First-principles data

crystal; symmetry; functional; result
Ba4PdPtCl2; P2/m; r²SCAN+rVV10; "states at the Fermi level per eV per atom of its element (Ba 5d) 0.88; states at the Fermi level per eV per atom of its element (Pd 4d) 0.032; states at the Fermi level per eV per atom of its element (Pt 5d) 0.036; states at the Fermi level per eV per atom of its element (Cl 3p) 0.077"
ordered NiGa0.5Al0.5; P4/mmm, no. 123; r2SCAN; "states at the Fermi level per eV per atom of its element (Ni 3d) 0.47; states at the Fermi level per eV per atom of its element (Ga 4s) 0.046; states at the Fermi level per eV per atom of its element (Ga 4p) 0.24; states at the Fermi level per eV per atom of its element (Al 3p) 0.23"
Pd3NiSe8; C2/m, no. 12; r²SCAN+rVV10; "states at the Fermi level per eV per atom of its element (Ni 3d) 0.58; states at the Fermi level per eV per atom of its element (Pd 4d) 0.28; states at the Fermi level per eV per atom of its element (Se 4p) 0.38"
FeTi4Sb2; I4/mcm, no. 140; r2SCAN; "states at the Fermi level per eV per atom of its element (Ti 3d) 0.75; states at the Fermi level per eV per atom of its element (Fe 3d) 0.58; states at the Fermi level per eV per atom of its element (Sb 5s) 0.006; states at the Fermi level per eV per atom of its element (Sb 5p) 0.080"
GaPd5Se; P4/mmm, no. 123; r2SCAN; "states at the Fermi level per eV per atom of its element (Pd 4d) 0.45; states at the Fermi level per eV per atom of its element (Ga 4s) 0.041; states at the Fermi level per eV per atom of its element (Ga 4p) 0.31; states at the Fermi level per eV per atom of its element (Se 4p) 0.66"
HfZrTiNi3PdAs4; Pm; r2SCAN; "states at the Fermi level per eV per atom of its element (Hf 5d) 0.17; states at the Fermi level per eV per atom of its element (Zr 4d) 0.19; states at the Fermi level per eV per atom of its element (Ti 3d) 0.40; states at the Fermi level per eV per atom of its element (Ni 3d) 0.15; states at the Fermi level per eV per atom of its element (Pd 4d) 0.057; states at the Fermi level per eV per atom of its element (As 4s) 0.004"
Al2AuRh; P4/mmm, no. 123; r2SCAN; "states at the Fermi level per eV per atom of its element (Rh 4d) 0.59; states at the Fermi level per eV per atom of its element (Au 5d) 0.079; states at the Fermi level per eV per atom of its element (Al 3p) 0.23"
Sc4Ni2PdCu; R-3m; r2SCAN; "states at the Fermi level per eV per atom of its element (Sc 3d) 0.58; states at the Fermi level per eV per atom of its element (Ni 3d) 0.40; states at the Fermi level per eV per atom of its element (Pd 4d) 0.17; states at the Fermi level per eV per atom of its element (Cu 3d) 0.091"
Co5SrAs3; Cmcm, no. 63; r2SCAN; "states at the Fermi level per eV per atom of its element (Sr 4d) 0.19; states at the Fermi level per eV per atom of its element (Co 3d) 0.59; states at the Fermi level per eV per atom of its element (As 4s) 0.017; states at the Fermi level per eV per atom of its element (As 4p) 0.17"
LaYPd4; Cmcm; r2SCAN; "states at the Fermi level per eV per atom of its element (La 5d) 0.36; states at the Fermi level per eV per atom of its element (La 4f) 0.032; states at the Fermi level per eV per atom of its element (Y 4d) 0.40; states at the Fermi level per eV per atom of its element (Pd 4d) 0.057"
CaMgZnIn; F-43m; r2SCAN; "states at the Fermi level per eV per atom of its element (Ca 3d) 0.26; states at the Fermi level per eV per atom of its element (Zn 3d) 0.004; states at the Fermi level per eV per atom of its element (In 5s) 0.019; states at the Fermi level per eV per atom of its element (In 5p) 0.39"
Pd12Cu3Au; P4/mmm; r2SCAN; "states at the Fermi level per eV per atom of its element (Pd 4d) 1.39; states at the Fermi level per eV per atom of its element (Cu 3d) 0.15; states at the Fermi level per eV per atom of its element (Au 5d) 0.23"
La8Cu2Zn; C2/m; r2SCAN; "states at the Fermi level per eV per atom of its element (La 5d) 0.95; states at the Fermi level per eV per atom of its element (La 4f) 0.11; states at the Fermi level per eV per atom of its element (Cu 3d) 0.099; states at the Fermi level per eV per atom of its element (Zn 3d) 0.018"
Zn8Ag4Ge; Pmm2, no. 25; r2SCAN; "states at the Fermi level per eV per atom of its element (Ag 4d) 0.037; states at the Fermi level per eV per atom of its element (Zn 3d) 0.007; states at the Fermi level per eV per atom of its element (Ge 4s) 0.029; states at the Fermi level per eV per atom of its element (Ge 4p) 0.66"
Sc4C2O; R-3m; r2SCAN; "states at the Fermi level per eV per atom of its element (Sc 3d) 0.43; states at the Fermi level per eV per atom of its element (C 2p) 0.049; states at the Fermi level per eV per atom of its element (O 2p) 0.015"
Y6C3S; P21/m, no. 11; r2SCAN; "states at the Fermi level per eV per atom of its element (Y 4d) 0.49; states at the Fermi level per eV per atom of its element (C 2p) 0.062; states at the Fermi level per eV per atom of its element (S 3p) 0.036"